With r2SCAN+rVV10, we obtain for CaC<sub>2</sub>As<sub>2</sub> (Pm) a net moment m per formula unit of 0.00 Bohr magnetons.
With revTPSS, we obtain for Sb<sub>2</sub>RuFeO<sub>6</sub> (R3) (remark: another spin order may be lower) a total spin moment of 4.03 μB/formula unit.
Calculations on LiAlO<sub>2</sub> (I-42d) with r2SCAN+U yield a total magnetic moment of 0.00 μB per formula unit.
Calculations on Te<sub>2</sub>I (P4/mmm) with r2SCAN+rVV10 yield a magnetic moment of 0.00 μB/formula unit.
Calculations on Ti<sub>4</sub>Pb (I4/m) with r²SCAN yield a total spin moment per formula unit of 0.00 μB.
With r²SCAN, we obtain for NiPd4CuGa2 (P4/mmm) a total magnetic moment per formula unit of 0.00 μB.
Calculations on TiNiCo<sub>2</sub> (P4/mmm) with AM05 yield a magnetic moment of 1.65 μB per formula unit.
With r²SCAN, we obtain for TiPtGa (P63/mmc) a total magnetic moment of 0.00 μB/formula unit.